Calculated properties

* SbO(SO4) (P-1): r²SCAN elastic constant (C44) 41.7 GPa, elastic constant (C55) 47.6 GPa, elastic constant (C66) 38.1 GPa, elastic constant (C14) -7.2 GPa, elastic constant (C15) -1.5 GPa, elastic constant (C16) 27.1 GPa
* monoclinic Ta₂WTe₆ (C2/m): r2SCAN+rVV10 elastic constant (C46) 15.7 GPa